* Y3RuIr2 (space group P-3m1): r2SCAN yttrium 4d density of states at the Fermi energy per eV per yttrium atom 0.23, ruthenium 4d density of states at the Fermi energy per eV per ruthenium atom 0.44, iridium 5d density of states at the Fermi energy per eV per iridium atom 0.25